PBEsol gives Sc2SeS2 (No. 6) a B0 of 45 GPa.
HSE06+D3(BJ) gives WReS3Te (No. 156) a B0 of 78 GPa.
r2SCAN predicts that Mg2ZrPt5 (No. 139) has a B0 of 179 GPa.
PBEsol gives VWAl (No. 107) a B0 of 193 GPa.
r2SCAN gives CrMnSb2 (P-3m1) a B0 of 66 GPa.
MACE-MPA-0 (machine-learned potential) predicts that CuBi3O6 (No. 10) has a B0 of 82 GPa.
r2SCAN predicts that Pt3B (No. 182) has a B0 of 249 GPa.
r2SCAN+rVV10 predicts that NdGaTe2 (No. 63) has a B0 of 52 GPa.
PET-OMAD-S (machine-learned potential) gives orthorhombic CaVO3 a B0 of 194 GPa.
r2SCAN predicts that AgMoO3F (No. 11) has a B0 of 72 GPa.
HSE06+D3(BJ) gives CaS2O6 (No. 146) a B0 of 14 GPa.
r2SCAN gives BaZn2Al2 (No. 139) a B0 of 52 GPa.
MACE-MPA-0 (machine-learned potential) gives Ca3Ga2Sb4 (No. 15) a B0 of 34 GPa.
HSE06 gives W3In (No. 223) a B0 of 260 GPa.
r2SCAN gives Mn4AuC2As (P-6m2) a B0 of 165 GPa.
r2SCAN predicts that SrRhH5 (No. 57) has a B0 of 55 GPa.
r2SCAN+D3(BJ) gives FeO4 (No. 121) (on the lattice of RuO4) a B0 of 5 GPa.
r2SCAN predicts that Mg2ZnCdS3Se (No. 123) has a B0 of 81 GPa.
PBEsol gives MgCaRh2Ge2 (No. 99) a B0 of 80 GPa.
r2SCAN+U+rVV10 predicts that serpentine Ni3Ge2O5(OH)4 (No. 157) has a B0 of 69 GPa.
r2SCAN gives Y6GeSe5 (No. 12) a B0 of 79 GPa.
r2SCAN+rVV10 predicts that Ca2In2N (R-3m) has a B0 of 48 GPa.
r2SCAN predicts that V4GeC2P (P-6m2) has a B0 of 213 GPa.
r2SCAN predicts that Sr2NiCuAl4 (Amm2) has a B0 of 56 GPa.